First-principles data

ZrV2O6 (C2/m) by r²SCAN+U → conventional cell volume (18 atoms) 202.5 Å³
Sc4Mo12N21 (P-62m) by r2SCAN → unit cell volume (37 atoms) 382.2 Å³